Calculated properties

Formula  Symmetry  Theory  r²SCAN adsorption energy of CO [eV]
Ba$_{8}$ZrNb$_{19}$O$_{36}$ (001)  P4/mmm  r2SCAN  -0.998